{"compound": "orthorhombic potassium cyanide (KCN)", "space_group": "Pmmn", "method": "WC+SOC", "calculated band gap [eV]": 5.22}
{"compound": "triclinic VZn2BiO6", "space_group": "P-1", "system": "Si substitutional on vanadium", "method": "r²SCAN with HSE06 band edges", "remark": "further charges may be stable", "zero phonon line (electron capture at charge 0) [eV]": 3.11, "relaxation energy (electron capture at charge 0) [eV]": 0.83, "mean phonon energy (electron capture at charge 0) [meV]": 45, "lower bound on the Huang Rhys factor (electron capture at charge 0)": 18.5, "classical barrier to nonradiative capture (electron capture at charge 0) [eV]": 1.57, "emission peak if radiative (electron capture at charge 0) [eV]": 2.28}
{"compound": "hexagonal RbGa3Se2O6F6", "space_group": "P63mc", "system": "at 300 K", "method": "r2SCAN", "cubic forces at classical thermal displacements percent of harmonic": 16, "four phonon percent of heat carrying phonons scattering": 22, "tunnelling percent of conductivity": 27}
{"compound": "monoclinic Li4P2O8·4H2O", "space_group": "P21/c", "method": "r2SCAN", "r2SCAN gap without the coupling [eV]": 4.63}
{"compound": "rhombohedral Al2C3N6", "space_group": "R-3c", "system": "at 300 K", "method": "r2SCAN", "lattice thermal conductivity (a) [W/(m K)]": 12, "lattice thermal conductivity (b) [W/(m K)]": 12, "lattice thermal conductivity (c) [W/(m K)]": 18}
{"compound": "tetragonal TiCdNa2O4", "space_group": "I-4", "method": "MACE-MPA-0 (machine-learned potential)", "volume [Å³ per atom]": 15.7}
{"compound": "RbKCuAs", "space_group": "P21/m", "system": "Cs substituting for Rb, 1 in 8", "method": "r2SCAN", "substitution energy [eV]": 0.02}
{"compound": "triclinic InZn3AgS5", "space_group": "P1", "system": "hole transport", "method": "HSE06+SOC", "highest power factor over relaxation time (with a coefficient of at least 100 microvolt per K, 300 K) [×10¹⁰ W/(m K² s)]": 7.1}
{"compound": "triclinic SbI3Br2Cl6", "space_group": "P-1", "system": "at 3 GPa", "method": "r²SCAN+D3(BJ)", "calculated band gap [eV]": 1.18}
{"compound": "wurtz-stannite CdLi2SiS4", "system": "Ag substitutional on Cd", "method": "r²SCAN with HSE06 band edges", "remark": "further charges may be stable", "emission width at 300 K (electron capture at charge 0) [eV]": 0.39}
{"compound": "tetragonal Al6CrZr", "space_group": "P4/mmm", "method": "PBEsol", "magnetic moment [μB per atom]": 0.21}
{"compound": "SrGaTaO5", "space_group": "C2/c", "method": "HSE06", "electronic permittivity": 3.66, "refractive index": 1.91, "birefringence": 0.048, "reflectance below the gap": 0.098, "electronic polarisability [Å³ per formula unit]": 12.2}
{"compound": "cubic ZnCd3S4", "space_group": "P-43m", "system": "S interstitial", "method": "r²SCAN with HSE06 band edges", "zero phonon line (electron capture at charge +1) [eV]": 1.72, "relaxation energy (electron capture at charge +1) [eV]": 0.40, "mean phonon energy (electron capture at charge +1) [meV]": 37, "lower bound on the Huang Rhys factor (electron capture at charge +1)": 10.8, "classical barrier to nonradiative capture (electron capture at charge +1) [eV]": 1.08, "emission peak if radiative (electron capture at charge +1) [eV]": 1.32}
{"compound": "tungstenite (tungsten disulfide)", "space_group": "P63/mmc", "system": "+2% uniaxial strain along [1-100], other dimensions held", "method": "DD-r²SCANH", "calculated band gap [eV]": 1.46, "observed": "unstrained WS2 (2H, P63/mmc): band gap = 1.35 eV (bulk)"}
{"compound": "tetragonal Zn4MgSSe4", "space_group": "I-4m2", "system": "-2% uniaxial strain along [001]", "method": "r2SCAN", "calculated band gap [eV]": 2.20}
{"compound": "orthorhombic Sc2KF7", "space_group": "Cmmm", "system": "neutral K vacancy, K-rich", "method": "r2SCAN", "unrelaxed formation energy [eV]": 8.02, "change of net moment [μB]": 1}
{"compound": "hexagonal lithium niobite (LiNbO2)", "space_group": "P63/mmc", "system": "-1% uniaxial strain along [11-20]", "method": "MS0", "energy relative to the unstrained cell [meV/atom]": 1.410, "uniaxial stress, positive in tension [GPa]": -4.293}
{"compound": "KAl2BiO6", "space_group": "R3", "system": "at 8 GPa", "method": "r²SCAN+D3(BJ)", "lowest optical phonon at the zone centre (negative if imaginary) [cm⁻¹]": 181.8}
{"compound": "chromatite (calcium chromate)", "system": "at 10 GPa", "method": "PBEsol", "lowest optical phonon at the zone centre (negative if imaginary) [cm⁻¹]": -87.56}
{"compound": "tetragonal PbZrY", "space_group": "P4/nmm", "method": "r2SCAN", "states at Fermi level with spin-orbit coupling [per eV per atom]": 0.58}
{"compound": "monoclinic Al4Na3KGe4O16", "space_group": "P21", "method": "r²SCAN shifted to the HSE06 gap", "onset of direct absorption at 1 per μm [eV]": 6.31, "calculated onset above band gap [eV]": 0.54, "onset of direct absorption at 10 per μm [eV]": 6.81, "direct absorption at 589 nm [per μm]": 0.00, "efficiency of an ideal solar cell 0.5 μm thick by direct absorption [%]": 0.0}
{"compound": "orthorhombic Ga8Pd2Ni3", "space_group": "Cmmm", "method": "r2SCAN", "states at the Fermi level per eV per atom of its element (Ni 3d)": 0.48, "states at the Fermi level per eV per atom of its element (Pd 4d)": 0.17, "states at the Fermi level per eV per atom of its element (Ga 4s)": 0.064, "states at the Fermi level per eV per atom of its element (Ga 4p)": 0.26}
{"compound": "La4Pt3Ga16", "space_group": "P4/mmm", "method": "r2SCAN", "formation energy [eV per atom]": -0.69}
{"compound": "(010) monoclinic C8H12MnN10O2 surface", "space_group": "Cc", "system": "H termination above H, H, H, 2 C, NH, N (out of ON2), C, C, H, N, ON (out of ON2), N, Mn and H", "method": "r²SCAN+rVV10", "moment within spheres of topmost atoms (Mn) [μB]": 4.09}
{"compound": "tetragonal zinc antimonite (ZnSb2O4)", "space_group": "P42/mbc", "system": "electron transport", "method": "r²SCAN+SOC", "Seebeck coefficient at 600 K (doping 1e+18 per cm³) [μV/K]": -710, "Seebeck coefficient at 600 K (doping 1e+19 per cm³) [μV/K]": -512, "Seebeck coefficient at 600 K (doping 1e+20 per cm³) [μV/K]": -315, "Seebeck coefficient at 600 K (doping 1e+21 per cm³) [μV/K]": -127}
{"compound": "orthorhombic Pt2Pd3RuSi3", "space_group": "Amm2", "method": "PET-OMat-S (machine-learned potential)", "lowest optical phonon at the zone centre (negative if imaginary) [cm⁻¹]": 54.65}
{"compound": "hexagonal Y4SnC2Bi", "space_group": "P-6m2", "method": "r2SCAN", "interband ε2 (3 eV)": 7.8, "interband ε2 (5 eV)": 7.7}
{"compound": "triclinic Mo3MgK4O12", "space_group": "P-1", "method": "HSE06", "calculated least direct gap [eV]": 5.89}
{"compound": "Sr2N", "space_group": "R-3m", "method": "r2SCAN", "plasma energy [eV]": 2.6, "root mean square Fermi speed [×10⁶ m/s]": 0.52, "states of both spins at Fermi level [per eV per atom]": 0.29, "electron phonon coupling lambda": 0.08, "transport electron phonon coupling": 0.05, "phonon energy below which half of the transport coupling lies [meV]": 18}
{"compound": "rhombohedral indium monotelluride (InTe)", "space_group": "R-3m", "system": "at 300 K", "method": "r²SCAN+rVV10", "frequency below which heat is carried (50%) [cm-1]": 31, "frequency below which heat is carried (90%) [cm-1]": 58}
{"compound": "tetragonal AlLaCaO4", "space_group": "I4mm", "method": "r2SCAN", "remark": "signs depend on the cell's orientation", "ions' part of the Pockels coefficient (r33) [pm/V]": -2.04, "ions' part of the Pockels coefficient (r51) [pm/V]": 0.55, "ions' part of the Pockels coefficient (r13) [pm/V]": -0.35}
{"compound": "monoclinic Li2B6O9F2", "space_group": "Cc", "system": "O interstitial, in the growth that favours it most", "method": "r²SCAN with HSE06 band edges", "formation energy with Fermi level at valence band top (charge +1) [eV]": 1.54, "formation energy with Fermi level at valence band top (charge 0) [eV]": 3.13, "formation energy with Fermi level at valence band top (charge -1) [eV]": 6.10}